Computed values

Hf2FeSi2 (space group P4/mbm) | DFT-r2SCAN | mean Bader charge (Hf) 1.43 e | mean Bader charge (Fe) -0.27 e | mean Bader charge (Si) -1.30 e